* AlVFe₂ (P4/mmm): r2SCAN unscreened intraband plasma energy 2.11 eV, minimum unscreened plasma energy over polarizations 1.66 eV, first (lowest) plasmon energy 18.35 eV, solar-weighted absorptance of an optically thick sample 43 %, fraction of daylight transmitted by a 10-nm-thick film 11 %, spectral extent of optical hyperbolicity 0.00 eV
* CuIr₃Mg₄ (I4/mmm): r2SCAN unscreened intraband plasma energy 5.64 eV, minimum unscreened plasma energy over polarizations 5.29 eV, first (lowest) plasmon energy 15.89 eV, −ε_1/ε_2 at 633 nm 0.73, solar-weighted absorptance of an optically thick sample 31 %, fraction of daylight transmitted by a 10-nm-thick film 30 %